Computed values

With r²SCAN, we obtain for HfScCa2O6 (P2_1/c, No. 14) a shear modulus of 59.2 GPa, a Young's modulus of 157 GPa, a Poisson ratio of 0.32, a density of 5.24 g/cm³, a hydrostatic bulk modulus of 148 GPa and a universal anisotropy index of 0.27.
Calculations on Al4Co25 (I-43m, No. 217) with r²SCAN yield a density of 8.10 g/cm³.
Calculations on Pd3MgLa2Sb4 (P-4m2, No. 115) with r²SCAN yield a density of 7.76 g/cm³.
With HSE, we obtain for PuCaRb2O6 (Fm-3m, No. 225) a computed least direct gap of 2.44 eV, a computed band gap with spin-orbit coupling of 2.03 eV and a computed least direct gap with spin-orbit coupling of 2.04 eV.
With HSE06 with spin–orbit coupling, we obtain for ordered Ga0.2Al0.8Sb (Imm2, No. 44) a undoped conductivity over relaxation time (900 K) of 0.0019 ×10¹⁸ per Ω m s.
With r2SCAN+rVV10, we obtain for AmAgRaTe3 (Cmcm, No. 63) a volume of 34 Å³ per atom.
Calculations on BaFeF4 (Cmc21) with r2SCAN+U yield a net moment of 0.0 μB per atom.
With HSE06+D3(BJ), we obtain for In3Ga5Se5S3 (P3m1) (+1.5% biaxial strain in the (0001) plane) a lowest optical phonon at the zone centre (negative if imaginary) of 16.03 cm⁻¹.
Calculations on GaZnNi (Amm2, No. 38) with r²SCAN yield a volume of 15 Å³ per atom.
With r2SCAN with spin–orbit coupling, we obtain for p-type carriers in rhombohedral TiBaO3 a highest power factor over relaxation time (300 K) of 37 ×10¹⁰ W/(m K² s), a highest power factor over relaxation time (600 K) of 67 ×10¹⁰ W/(m K² s) and a highest power factor over relaxation time (900 K) of 88 ×10¹⁰ W/(m K² s).
Calculations on AlHf3N2 (Immm, No. 71) with PET-OMAD-S (machine-learned potential) yield a volume of 14 Å³ per atom.
With r2SCAN+U and HSE06, we obtain for FeMg10O11 (P-1, No. 2) an electronic permittivity of 3.12, an ionic permittivity of 7.10, a refractive index of 1.77, a birefringence of 0.003, a reflectance below the gap of 0.077 and an electronic polarisability of 20.4 Å³ per formula unit.
With HLE17, we obtain for TiSr3SiO7 (I4mm, No. 107) a computed smallest direct gap of 2.271 eV.
Calculations on Mn3VZr2 (P6_3/mmc, No. 194) (double counting: fixed, bands: pbesol, kelvin: 600) with PBEsol+DMFT at 600 K with a fixed double counting yield a magnetic ions' share of the states at the poorer edge of the gap by DMFT, taken as 0 if there is no gap or a wide band sets it of 0.00 %.
With r2SCAN+rVV10, we obtain for La2PdTe (Cmcm) a states at the Fermi level of 0.67 per eV per atom.
Calculations on Cs2K2HfS4 (C222) with evGW@r2SCAN yield a computed band gap of 5.2 eV.
Calculations on PbI2 (0001) [4H polytype] on RbSmO2 (0001), lattice match 2 with r2SCAN+rVV10 with HSE06 band edges (remark: 4f levels left out) yield a valence offset (film less substrate) of -1.94 eV and a conduction offset (film less substrate) of -4.62 eV.
Calculations on ordered SrIn1.5Ga0.5O4 (R-3m, No. 166) with HSE yield a mean electron mass of 0.30 electron masses.
With HSE, we obtain for AlBO3 (C2/m, No. 12) (temperature: 300, grain: 20) a lattice thermal conductivity along c at 300 K by the Boltzmann equation in HSE06 of 57.26 W/(m K).
Calculations on Mg2C3 (Pnnm, No. 58) with r²SCAN yield a field gradient Vzz (Mg) of 1.24 ×10²¹ V/m², a field gradient's asymmetry (Mg) of 0.06, a quadrupole coupling size (Mg) of 5.97 MHz and a highest NQR line (Mg) of 1.79 MHz.
With r2SCAN+rVV10 shifted to the HSE06 gap, we obtain for Cs8CmO6 (P-1) a refractive index at long wavelengths of 2.01, an electronic permittivity of 4.04, a refractive index at 589 nm of 2.09, a birefringence at long wavelengths of 0.113, a birefringence at 589 nm of 0.133 and an onset of direct absorption at 1 per μm of 1.91 eV.
Calculations on MoLaO4 (P4/nbm, No. 125) with r2SCAN+U yield a hole mass (in the ab plane) of 1.8 m_e and a hole mass (along c) of 0.92 m_e.
Calculations on La8Se3S9 (Pm) with HSE yield an energy of formation of -2.4 eV per atom.
Calculations on AuCo2V2 (P4/mbm, No. 127) with r²SCAN yield an electrons per atom (filled shells, V 3d) of 4.0, a band centre from the Fermi level (filled shells, V 3d) of -2.19 eV, an electrons per atom (filled shells, Co 3d) of 7.8, a band centre from the Fermi level (filled shells, Co 3d) of -2.37 eV, an electrons per atom (filled shells, Au 5d) of 9.6 and a band centre from the Fermi level (filled shells, Au 5d) of -5.40 eV.
With HSE, we obtain for ordered Ca2IrIn0.5Ga0.5N (I4/mmm, No. 139) an energy of formation of -0.5 eV per atom.
With r2SCAN+rVV10, we obtain for Np2RhRb2S6 (C2/m, No. 12) a sizes of spin moments (with spin-orbit coupling, Np) of 3.09 μB and a net spin moment (with spin-orbit coupling) of 6.74 μB per formula unit.
Calculations on the (010) GaTa3C surface (Cmcm, No. 63) with r²SCAN yield a work function of 4.5 eV.
With r2SCAN and PBEsol+U, we obtain for MnZn4Se5 (Cm, No. 8) a largest longitudinal e of 0.03 C/m², a largest longitudinal d of 0.4 pC/N, a largest shear d of 0.9 pC/N, a size of hydrostatic d of 0.1 pC/N, a largest longitudinal g of 4.6 mV m/N and a largest thickness coupling k2 of 0.0 %.
Calculations on NpSrKO4 (I4mm, No. 107) with r²SCAN yield a magnetisation of 0.19 T.
Calculations on crystalline Mo3NbC4 deposited on amorphous ZrO2, with 2 O/nm² at the interface with r²SCAN (remark: a learned potential made the glass; this method failed its lab check) yield an effective work function of 4.037 eV.
With r²SCAN, we obtain for Cu2YPrO2S2 (P4mm, No. 99) a distance to the next valence band of 0.00 eV.
Calculations on p-type carriers in LiNbO3-type SnZnO3 (R3c, No. 161) with HSE06 with spin–orbit coupling yield a Seebeck coefficient at 900 K (doping 1e+18 per cm³) of 874 μV/K, a Seebeck coefficient at 900 K (doping 1e+19 per cm³) of 676 μV/K, a Seebeck coefficient at 900 K (doping 1e+20 per cm³) of 477 μV/K and a Seebeck coefficient at 900 K (doping 1e+21 per cm³) of 280 μV/K.